First-principles data

When NpYGe2O8 (space group No. 119) is calculated with r²SCAN, the electron density of states mass is 3.9 m_e, the effective density of conduction states at 300 K is 1.9e+20 per cm³, the distance to the next conduction band of its spin is 0.14 eV, the distance to the conduction bottom of the other spin is 1.04 eV, the hole mass is 8.9 m_e and the hole density of states mass is 8.8 m_e.
We ran r2SCAN with HSE06 band edges on PtTa/amorphous hafnium oxide (remark: a learned potential made the glass; doubtful) and found that its hole barrier is 3.843 eV.
We ran r²SCAN on TiSi3C4 (space group No. 115) (under 8 GPa pressure) (remark: without LO-TO splitting) and found that its highest zone-center phonon frequency is 906 cm⁻¹.
We ran r²SCAN on tetragonal double perovskite strontium zinc tungstate and found that its energy above hull is 0.0 meV/atom, its cohesive energy is 5.72 eV/atom, its density is 6.92 g/cm³ and its formation energy with spin-orbit coupling is -2.702 eV/atom.
When C2MgN2S2 (space group No. 14) is calculated with HSE06+D3(BJ), the lowest optical phonon at the zone centre (negative if imaginary) is 10.30 cm⁻¹.
We ran GGA-PBEsol on CdCaBaS3 (space group No. 63) and found that its mean electronic relative permittivity is 5.611 and its long-wavelength refractive index (mean over directions) is 2.369.
When a (001) slab of TeSe (space group No. 19) (film thickness 11.2 Å) is calculated with HSE12s (remark: doubtful: this k-mesh is coarse for a metal), the surface electron affinity is 3.99 eV.
We ran r²SCAN on Ga9Rh2Y3 (space group No. 71) and found that its bulk modulus is 108 GPa.